Simulation summary

With r²SCAN, we obtain for BiReO4 in Cmcm (remark: metallic, and in good metals electrons carry most of the heat) a bulk over shear modulus of 2.14, a longitudinal sound speed of 5.02 km/s, a transverse sound speed of 2.69 km/s, a mean sound speed of 3.01 km/s, a Debye temperature of 378 K and a minimum lattice thermal conductivity of 1.0 W/(m K). With r²SCAN, we obtain for Cs2SiO2F2 in Pnma, orthorhombic a volume of 21 Å³/atom. Calculations on Y4Pt3Ag in R-3m, rhombohedral with r²SCAN yield a colour CIELAB (L*) of 70, a colour CIELAB (a*) of 5, a colour CIELAB (b*) of 12 and a colour CIELAB (C*) of 13. Calculations on the point defect V_Ti in strontium titanium oxide in P4mm, tetragonal (in the growth that favours it most) with r2SCAN with HSE06 band edges (remark: further charges may be stable; By its imaginary polar vibration the perfect crystal would distort at 0 K, and these numbers are for the undistorted form) yield a formation energy with Fermi level in mid gap of 2.62 eV. With r²SCAN, we obtain for Nb3AlN in Cmcm an electrons per atom (filled shells, Nb 4d) of 4.0, a band centre from the Fermi level (filled shells, Nb 4d) of -2.65 eV, an electrons per atom (filled shells, Al 3p) of 2.2, a band centre from the Fermi level (filled shells, Al 3p) of -2.80 eV, an electrons per atom (filled shells, N 2p) of 4.0 and a band centre from the Fermi level (filled shells, N 2p) of -6.04 eV. Calculations on the neutral point defect V_Ti in TiMoN in P4/nmm, tetragonal (24-atom cell, from the pure elements) with r²SCAN yield a defect formation energy of 4.2 eV. With r²SCAN, we obtain for SrLaC4 in C2/m, monoclinic a density of 4.25 g/cm³, a cohesive energy of 6.24 eV/atom and a states at Fermi level of 0.19 per eV per atom. Calculations on YNb2Co2 in I4/mmm, tetragonal with r²SCAN yield a states at the Fermi level per eV per atom of its element (Y 4d) of 0.69, a states at the Fermi level per eV per atom of its element (Nb 4d) of 0.58 and a states at the Fermi level per eV per atom of its element (Co 3d) of 0.41. With BEEF-vdW, we obtain for Ni4Mo3WO16 in C2 a calculated band gap of 0.7 eV. With HSE12s, we obtain for the (001) surface of Sc5S2 in C2/c (15.5 Å film) a calculated band gap of 0.0 eV. Calculations on C49 zirconium disilicide (-3% biaxial strain in the (001) plane, other dimensions held) with PET-OMat-S (machine-learned potential) yield a lowest optical phonon at the zone centre (negative if imaginary) of 166.4 cm⁻¹. With HSE06 with spin-orbit coupling, we obtain for Sn2S in Imma, orthorhombic a band gap by HSE06 with spin-orbit coupling of 0.35 eV, an inversion energy by HSE06 (negative if inverted) of 0.65 eV and a topological band gap by HSE06 of 0.00 eV.